Calculated properties

| crystal | space group | method | result |
|---|---|---|---|
| monoclinic HfO2 | P21/c | PET-OMAD-S (machine-learned potential) | volume of the unit cell (Z = 4) 135.9 Å³; volume per atom 11.33 Å³ |
| SrMgCu | P4/nmm | GGA-PBEsol | unit cell volume 152.5 Å³; number of atoms in the cell 6 |
| Sc3AsTe3 | P21/m | r²SCAN+rVV10 | unit cell volume (Z = 2) 372.7 Å³ |
| LiMgGa2 | P2/m | GGA-PBEsol | conventional cell volume (Z = 3) 201.6 Å³ |